Simulation summary

Task: estimate the r²SCAN+rVV10 result for Hg2AsF6 (I4/mmm).
Answer: cell volume 315.9 Å³, number of atoms in the cell 18 and volume per atom 17.55 Å³

Task: estimate the r²SCAN+rVV10 result for iron(III) phosphate (Cmcm).
Answer: cell volume (Z = 4) 255.8 Å³

Task: estimate the r²SCAN+rVV10 result for CsCd(NO3)Br2 (P63/mmc).
Answer: cell volume (16 atoms) 412.3 Å³ and volume per atom 25.77 Å³

Task: estimate the rigid-ion Morse (force field) result for Zr2GeSiO8 (C2/m).
Answer: cell volume 258.9 Å³ and number of formula units Z 2

Task: estimate the DFT (LDA) result for Na2Mg2CTe (Pmm2).
Answer: cell volume 138.5 Å³ and number of formula units Z 1

Task: estimate the DFT-PBE result for TaNbP2 (C2).
Answer: cell volume 382.5 Å³ and number of formula units Z 6

Task: estimate the PET-OMAD-S+D3(BJ) (machine-learned potential) result for Hf2N2S (P-3m1).
Answer: cell volume 68.00 Å³ and number of atoms in the cell 5

Task: estimate the DFT-r2SCAN result for Ba6Au3O (Cmc21).
Answer: cell volume 1582 Å³ and number of atoms in the cell 40